Computed values

We ran r2SCAN+rVV10 with HSE06 band edges on the BaF₂(110)/TlBiS₂(101̄4) heterojunction and found that its valence band offset ΔEv (positive if lower in the substrate) is -4.78 eV and its conduction band offset ΔEc (positive if lower in the substrate) is 3.66 eV. When Ta₂MoAl₇Co (Cm) is calculated with PBEsol, the E_form is -0.24 eV/atom.